First-principles data

Compound & Symmetry & Theory & Mean interband ε2 from 800 to 2500 nm \\
\hline
YRhGe$_3$ & No. 107 & r2SCAN meta-GGA & 29 \\
TaCu$_2$Au$_3$ & No. 123 & r2SCAN meta-GGA & 43 \\
MnRhPtGa & No. 119 & r2SCAN meta-GGA & 33 \\
Mg$_2$AuZn & No. 123 & r2SCAN meta-GGA & 54 \\